Simulation summary

| crystal | symmetry | method | remark | result |
|---|---|---|---|---|
| aluminum zirconium nitride (Al3Zr7N11) | P31m, no. 157 | DFT (r2SCAN) | - | net magnetic moment 0.00 μB per formula unit |
| cesium silver selenide (CsAg3Se2) | P-3m1, no. 164 | hybrid DFT (HSE06) | - | net magnetic moment 0.00 μB/formula unit |
| aluminum niobium nitride (AlNbN2) | P63/mmc, no. 194 | r2SCANh | - | total spin moment 0.00 μB/formula unit |
| beta-tin monosulfide | - | optB86b-vdW | - | net magnetic moment 0.00 μB/formula unit |
| Co3In3P4 | Fm-3m | r2SCAN+rVV10 | - | total magnetic moment 0.00 μB/formula unit |
| intermetallic Fe4CoGa | P4/mmm, no. 123 | HSE12s | - | net moment 14.22 μB/formula unit |
| RhCo6Ni | P4/mmm | DFT (r2SCAN) | another spin order may be lower | magnetic moment per formula unit 12.76 μB |
| gallium selenide (Ga2Se5) | C2/m, no. 12 | rev-vdW-DF2 | - | net magnetic moment 0.00 μB/formula unit |
| N4SiSnZn2 | Pmn21, no. 31 | hybrid DFT (HSE06) | - | magnetic moment 0.00 μB per formula unit |
| IrCo7Si4 | Pmm2 | DFT-PBEsol | another spin order may be lower | magnetic moment per formula unit 0.89 μB |
| rubidium lithium molybdate (RbLiMoO4) | Cc, no. 9 | DFT (r2SCAN) | - | total magnetic moment 0.00 μB per formula unit |
| LiBa2BiSe | P63/mmc | r2SCAN+rVV10 | - | magnetic moment 0.00 μB/formula unit |
| HgZn6O7 | C2 | r2SCAN+rVV10 | - | total magnetic moment 0.00 μB per formula unit |
| Rb3AuSe2 | R-3c | r2SCAN+rVV10 | - | net magnetic moment 0.00 μB/formula unit |
| GeRhTe | Pbca, no. 61 | DFT (r2SCAN) | - | total spin moment per formula unit 0.00 μB |
| Mg3CdSe4 | Pmn21 | HSE06+D3 | - | total magnetic moment 0.00 μB per formula unit |
| intermetallic TaW2Mo2 | R-3m, no. 166 | DFT (r2SCAN) | - | net magnetic moment per f.u. 0.00 μ_B |
| PbZnVO4(OH) | Pnma | DFT (r2SCAN) | - | magnetic moment 0.00 μB/formula unit |
| intermetallic CoAg2Cu | P2/m, no. 10 | revPBE | another spin order may be lower | total magnetic moment 1.60 μB/formula unit |
| L12 Fe3Ge | - | DFT (LDA) | - | net moment per formula unit 6.23 μB |
| cesium copper fluoride (Cs2CuF6) | I4/mmm, no. 139 | DFT (r2SCAN) | the magnetic order is undecided | magnetic moment 1.00 μB per formula unit |
| double perovskite strontium aluminum niobate | - | r2SCAN+rVV10 | - | total magnetic moment per formula unit 0.00 μB |
| sodium silver oxide (Na3AgO2) | Ibam, no. 72 | DFT (r2SCAN) | - | magnetic moment per formula unit 0.00 μB |
| barium hafnium manganese oxide (Ba2HfMnO6) | Fm-3m, no. 225 | r2SCAN+rVV10 | not the ground state | total magnetic moment per formula unit 3.0 μB |